Calculated properties

compound, symmetry, functional, result
In4GaAsSb4, "R3m, no. 160", PBEsol, unit cell volume (hexagonal axes) 963.3 Å³; number of formula units Z 3; volume per atom 32.11 Å³
MoAg2Cu intermetallic, "I4/mmm, no. 139", LDA, unit cell volume (Z = 2) 116.7 Å³
titanium tantalum carbide (TiTaC), "P3m1, no. 156", SevenNet-l3i5 (machine-learned potential), unit cell volume (Z = 1) 41.10 Å³
Mg3Pd6Ag2Au intermetallic, "C2/m, no. 12", PBEsol, unit cell volume 371.7 Å³; number of atoms in the cell 24